Q: What does DFT-r2SCAN give for Ca7Mg2N6 [C2/m]?
A: The hole effective mass mh* at 3° to the [101] axis is 1.9 m_0, the hole eff. mass (b direction) is 3.2 m_0 and the hole effective mass mh* at 6° to the [10−1] axis is 6.7 m_0.